First-principles data

Q: What does r²SCAN+rVV10 give for amorphous As38Te62 (remark: a learned potential made the glass; this method failed its lab check; its conductivities tend to be low)?
A: The κ_AF at 600 K is 0.139 W/(m·K).

Q: What does r²SCAN+rVV10 give for a-Ge45Te55 (remark: a learned potential made the glass; this method failed its lab check; its conductivities tend to be low)?
A: The κ_AF at 100 K is 0.159 W/(m·K), the κ_AF at 150 K is 0.166 W/(m·K), the κ_AF at 200 K is 0.169 W/(m·K), the κ_AF at 250 K is 0.170 W/(m·K), the κ_AF at 400 K is 0.171 W/(m·K) and the κ_AF at 500 K is 0.172 W/(m·K).

Q: What does r²SCAN+rVV10 give for amorphous Ge41Se59 (remark: a learned potential made the glass; this method failed its lab check; its conductivities tend to be low)?
A: The κ_AF at 100 K is 0.153 W/(m·K), the κ_AF at 150 K is 0.165 W/(m·K), the κ_AF at 200 K is 0.170 W/(m·K), the κ_AF at 250 K is 0.172 W/(m·K), the κ_AF at 400 K is 0.175 W/(m·K) and the κ_AF at 500 K is 0.176 W/(m·K).

Task: estimate the r²SCAN+rVV10 result for a-Sb23Te67Se10 (remark: a learned potential made the glass; this method failed its lab check; its conductivities tend to be low).
Answer: κ_AF at 600 K 0.159 W/(m·K)

Task: estimate the r²SCAN+rVV10 result for amorphous 69.3HfO2-30.7Sc2O3 (mol%) (remark: a learned potential made the glass; this method failed its lab check; its conductivities tend to be low).
Answer: κ_AF at 100 K 0.410 W/(m·K), κ_AF at 150 K 0.591 W/(m·K), κ_AF at 200 K 0.726 W/(m·K), κ_AF at 250 K 0.823 W/(m·K), κ_AF at 400 K 0.973 W/(m·K) and κ_AF at 500 K 1.02 W/(m·K)

Q: What does r²SCAN+rVV10 give for a-As12Ge33Se55 (remark: a learned potential made the glass; this method failed its lab check; its conductivities tend to be low)?
A: The κ_AF at 100 K is 0.147 W/(m·K), the κ_AF at 150 K is 0.158 W/(m·K), the κ_AF at 200 K is 0.163 W/(m·K), the κ_AF at 250 K is 0.165 W/(m·K), the κ_AF at 400 K is 0.168 W/(m·K) and the κ_AF at 500 K is 0.169 W/(m·K).

Task: estimate the r²SCAN+rVV10 result for amorphous 83In2O3-5.7Ga2O3-11.3SiO2 (mol%) (remark: a learned potential made the glass; this method failed its lab check; its conductivities tend to be low).
Answer: κ_AF at 100 K 0.438 W/(m·K), κ_AF at 150 K 0.570 W/(m·K), κ_AF at 200 K 0.660 W/(m·K), κ_AF at 250 K 0.721 W/(m·K), κ_AF at 400 K 0.812 W/(m·K) and κ_AF at 500 K 0.838 W/(m·K)

Task: estimate the r²SCAN+rVV10 result for amorphous 39SnO2-35.2GeO2-13.8In2O3-11.9Ga2O3 (mol%) (remark: a learned potential made the glass; this method failed its lab check; its conductivities tend to be low).
Answer: κ_AF at 100 K 0.408 W/(m·K), κ_AF at 150 K 0.537 W/(m·K), κ_AF at 200 K 0.624 W/(m·K), κ_AF at 250 K 0.685 W/(m·K), κ_AF at 400 K 0.781 W/(m·K) and κ_AF at 500 K 0.812 W/(m·K)

Task: estimate the r²SCAN+rVV10 result for a-As35Ge23In10Se32 (remark: a learned potential made the glass; this method failed its lab check; its conductivities tend to be low).
Answer: κ_AF at 100 K 0.165 W/(m·K), κ_AF at 150 K 0.177 W/(m·K), κ_AF at 200 K 0.182 W/(m·K), κ_AF at 250 K 0.184 W/(m·K), κ_AF at 400 K 0.187 W/(m·K) and κ_AF at 500 K 0.188 W/(m·K)

Q: What does r²SCAN+rVV10 give for amorphous Zr50Ti30La20 oxide (remark: a learned potential made the glass; this method failed its lab check; its conductivities tend to be low)?
A: The κ_AF at 100 K is 0.466 W/(m·K), the κ_AF at 150 K is 0.657 W/(m·K), the κ_AF at 200 K is 0.794 W/(m·K), the κ_AF at 250 K is 0.892 W/(m·K), the κ_AF at 400 K is 1.05 W/(m·K) and the κ_AF at 500 K is 1.09 W/(m·K).

Q: What does r²SCAN+rVV10 give for amorphous 86.9In2O3-13.1SiO2 (mol%) (remark: a learned potential made the glass; this method failed its lab check; its conductivities tend to be low)?
A: The κ_AF at 600 K is 0.833 W/(m·K).

Q: What does r²SCAN+rVV10 give for a-Si0.5La0.39Zr0.11O1.313N0.328 (remark: a learned potential made the glass; this method failed its lab check; its conductivities tend to be low)?
A: The κ_AF at 100 K is 0.349 W/(m·K), the κ_AF at 150 K is 0.467 W/(m·K), the κ_AF at 200 K is 0.550 W/(m·K), the κ_AF at 250 K is 0.609 W/(m·K), the κ_AF at 400 K is 0.710 W/(m·K) and the κ_AF at 500 K is 0.744 W/(m·K).

Q: What does r²SCAN+rVV10 give for amorphous 71Ta2O5-29Y2O3 (mol%) (remark: a learned potential made the glass; this method failed its lab check; its conductivities tend to be low)?
A: The κ_AF at 600 K is 0.828 W/(m·K).

Task: estimate the r²SCAN+rVV10 result for amorphous 28.2Ga2O3-24.4In2O3-47.3SnO2 (mol%) (remark: a learned potential made the glass; this method failed its lab check; its conductivities tend to be low).
Answer: κ_AF at 100 K 0.441 W/(m·K), κ_AF at 150 K 0.582 W/(m·K), κ_AF at 200 K 0.680 W/(m·K), κ_AF at 250 K 0.748 W/(m·K), κ_AF at 400 K 0.855 W/(m·K) and κ_AF at 500 K 0.887 W/(m·K)

Task: estimate the r²SCAN+rVV10 result for amorphous 74SnO2-17ZnO-9GeO2 (mol%) (remark: a learned potential made the glass; this method failed its lab check; its conductivities tend to be low).
Answer: κ_AF at 100 K 0.424 W/(m·K), κ_AF at 150 K 0.564 W/(m·K), κ_AF at 200 K 0.661 W/(m·K), κ_AF at 250 K 0.729 W/(m·K), κ_AF at 400 K 0.836 W/(m·K) and κ_AF at 500 K 0.869 W/(m·K)

Q: What does r²SCAN+rVV10 give for a-Si74C26 (2.487 g/cc) (remark: a learned potential made the glass; this method failed its lab check; its conductivities tend to be low)?
A: The κ_AF at 600 K is 0.896 W/(m·K).

Task: estimate the r²SCAN+rVV10 result for a-Sb32Te55Se13 (remark: a learned potential made the glass; this method failed its lab check; its conductivities tend to be low).
Answer: κ_AF at 100 K 0.144 W/(m·K), κ_AF at 150 K 0.151 W/(m·K), κ_AF at 200 K 0.153 W/(m·K), κ_AF at 250 K 0.154 W/(m·K), κ_AF at 400 K 0.155 W/(m·K) and κ_AF at 500 K 0.156 W/(m·K)

Q: What does r²SCAN+rVV10 give for amorphous In49Sn39Si12 oxide (remark: a learned potential made the glass; this method failed its lab check; its conductivities tend to be low)?
A: The κ_AF at 600 K is 0.831 W/(m·K).

Q: What does r²SCAN+rVV10 give for a-Sb53Te22S18Se7 (remark: a learned potential made the glass; this method failed its lab check; its conductivities tend to be low)?
A: The κ_AF at 100 K is 0.151 W/(m·K), the κ_AF at 150 K is 0.159 W/(m·K), the κ_AF at 200 K is 0.162 W/(m·K), the κ_AF at 250 K is 0.163 W/(m·K), the κ_AF at 400 K is 0.165 W/(m·K) and the κ_AF at 500 K is 0.165 W/(m·K).

Task: estimate the r²SCAN+rVV10 result for amorphous 65.5In2O3-16.4Ga2O3-18.2ZnO (mol%) (remark: a learned potential made the glass; this method failed its lab check; its conductivities tend to be low).
Answer: κ_AF at 600 K 0.876 W/(m·K)

Q: What does r²SCAN+rVV10 give for amorphous Al68La32 oxide (remark: a learned potential made the glass; this method failed its lab check; its conductivities tend to be low)?
A: The κ_AF at 100 K is 0.411 W/(m·K), the κ_AF at 150 K is 0.590 W/(m·K), the κ_AF at 200 K is 0.722 W/(m·K), the κ_AF at 250 K is 0.818 W/(m·K), the κ_AF at 400 K is 0.977 W/(m·K) and the κ_AF at 500 K is 1.03 W/(m·K).

Q: What does r²SCAN+rVV10 give for amorphous 59SnO2-20.5In2O3-20.5MgO (mol%) (remark: a learned potential made the glass; this method failed its lab check; its conductivities tend to be low)?
A: The κ_AF at 100 K is 0.415 W/(m·K), the κ_AF at 150 K is 0.558 W/(m·K), the κ_AF at 200 K is 0.659 W/(m·K), the κ_AF at 250 K is 0.730 W/(m·K), the κ_AF at 400 K is 0.840 W/(m·K) and the κ_AF at 500 K is 0.873 W/(m·K).

Q: What does r²SCAN+rVV10 give for amorphous 73.9In2O3-26.1SnO2 (mol%) (remark: a learned potential made the glass; this method failed its lab check; its conductivities tend to be low)?
A: The κ_AF at 100 K is 0.446 W/(m·K), the κ_AF at 150 K is 0.590 W/(m·K), the κ_AF at 200 K is 0.691 W/(m·K), the κ_AF at 250 K is 0.760 W/(m·K), the κ_AF at 400 K is 0.863 W/(m·K) and the κ_AF at 500 K is 0.893 W/(m·K).

Q: What does r²SCAN+rVV10 give for amorphous Ge28Sb9Te63 (remark: a learned potential made the glass; this method failed its lab check; its conductivities tend to be low)?
A: The κ_AF at 600 K is 0.144 W/(m·K).